| crystal | symmetry | method | energy per atom referenced to the Imm2 atomic arrangement [meV/atom] |
|---|---|---|---|
| In2Sc2YN5 | Immm | r2SCAN | 10.52 |